Within r2SCAN+rVV10, the Al2O3(100) (C2/m)/TiAl(001) (P4/mmm) interface (remark: an idealized interface; this method failed its lab check) is found to have an inverse interfacial capacitance density including ionic relaxation of -0.3 m²/F and an interface contribution to EOT (relaxed ions) of -0.1 Å.